compound & space group & method & remark & net magnetic moment [μB per formula unit] \\
\hline
huntite-type LaFe3B4O12 & - & PBEsol+U & not the ground state & 15.0 \\
brownmillerite-type Sr2Fe2O5 & Ima2 & r2SCAN & - & 0.00 \\
Ca2YSbO6 & C2/m & r2SCANh & - & 0.00 \\
La2MgPtO6 & P21/c & r2SCAN & - & 0.00 \\
Fe3PtN & Pm-3m & LDA (VWN) & - & 7.81 \\
CaLuHf2N4 & P2/m & r2SCAN & - & 0.00 \\
InSb2Se4Cl & C2/m & r2SCAN+rVV10 & - & 0.00 \\
rock-salt YbAs & - & HSE06+D3 & - & 0.67 \\
NbPO5 & C2221 & r2SCANh & - & 0.00 \\
Ta28HgTe4Se4 & P4mm & r2SCAN+rVV10 & - & 0.00 \\
Cs2NaAsO4 & P21/m & r2SCAN & - & 0.00 \\
Cu2Zn2O3 & Cmc2_1 & r2SCAN & - & 0.00 \\
La4Fe7Si6 & Im-3m & PBE & another spin order may be lower & 4.05 \\
HfV2PtS8 & C2/m & LDA & another spin order may be lower & 1.69 \\
K2Li(BF4)3 & P-3c1 & r2SCAN+rVV10 & - & 0.00 \\
FePdF6 & R-3 & r2SCAN & the magnetic order is undecided & 0.00 \\
CsLuSn2O6 & Cmcm & r2SCAN & - & 0.00 \\
CaCuCrTe3 & P2_1/m & r2SCAN+rVV10 & - & 0.00 \\
Y2MgSi2 & P4/mbm & r2SCAN & - & 0.00 \\
cinnabar (HgS) & P3121 & r2SCAN+rVV10 & - & 0.00 \\
NaB4CN3 & Cmcm & r2SCAN & - & 0.00 \\
Cr8Se13 & C2/m & r2SCAN & - & 23.00 \\
CoPd5As & P4/mmm & r2SCAN & - & 2.87 \\
Os8Al9 & I4/mmm & r2SCAN & - & 0.00 \\
CdSb2O6 & P-31m & PBE & - & 0.00 \\
Cr2B5 & P-3m1 & r2SCAN & the magnetic order is undecided & 0.00 \\
Ca4YNi8Si2 & I4_1/a & r2SCAN & - & 0.00 \\
Ti4CO5 & C2/m & r2SCAN & - & 0.00 \\
Sr3As4Te3 & P2/c & r2SCAN+rVV10 & - & 0.00 \\
BiMo2O7 & Pnma & r2SCAN+rVV10 & - & 0.00 \\
Ta2Te9 & P-1 & r2SCAN+rVV10 & - & 0.00 \\
KMgCuC4 & P4_222 & r2SCAN & - & 0.00 \\